{"compound": "tetragonal RuBaB(001) surface", "space_group": "P4/nmm, tetragonal", "method": "the study of adsorption in HSE06+D4 (starting from r2SCAN's structures)", "hydrogen adsorption energy E_ads at the HSE06-D4 level [eV]": -0.83}